When NaC2O2 (P2_1/c, monoclinic) is calculated with r2SCAN, the volume is 12.1 Å^3/atom.